Calculated properties

When Ba12InSi5 (space group Immm) is calculated with r2SCAN, the net magnetic moment is 0.93 μB per formula unit.
We ran r2SCAN+rVV10 on BiCuI4 (space group Imma) and found that its net magnetic moment is 0.00 μB per formula unit.
We ran rSCAN on rutile FeF2 (space group P42/mnm) and found that its net magnetic moment is 0.00 μB per formula unit.
We ran HSE06 on HfNbCrN3 (space group C2/m) (remark: not the ground state) and found that its net magnetic moment is 2.90 μB per formula unit.
When CoNi5H3 (space group P31m) is calculated with r2SCAN, the net magnetic moment is 0.00 μB per formula unit.
When TlCaMnBr6 (space group P-3) is calculated with r2SCAN+U+rVV10, the net magnetic moment is 0.00 μB per formula unit.
We ran r2SCAN on KBTeO5 (space group Pna2_1) and found that its net magnetic moment is 0.00 μB per formula unit.
We ran HSE06 on LiBi(CO3)2 (space group C2) and found that its net magnetic moment is 0.00 μB per formula unit.
We ran optB86b-vdW+U on chromium arsenate (CrAsO4) (space group I-4) (remark: another spin order may be lower) and found that its net magnetic moment is 3.0 μB per formula unit.
We ran r2SCAN on In3Se2 (space group R-3m) and found that its net magnetic moment is 0.00 μB per formula unit.
We ran HSE06 on Au3PS4 (space group I-42m) and found that its net magnetic moment is 0.00 μB per formula unit.
When β-BiFeO3 (space group Pnma) is calculated with r2SCAN+U, the net magnetic moment is 0.00 μB per formula unit.
When La3Mg (space group P4/mmm) is calculated with PBE, the net magnetic moment is 0.00 μB per formula unit.
We ran r2SCAN on TiWC2 (space group R-3m) and found that its net magnetic moment is 0.00 μB per formula unit.
When LaYCrO6 (space group Cc) is calculated with r2SCAN, the net magnetic moment is 0.00 μB per formula unit.
We ran r2SCAN+rVV10 on Li5RhIr4 (space group P-6m2) (remark: the magnetic order is undecided) and found that its net magnetic moment is 0.28 μB per formula unit.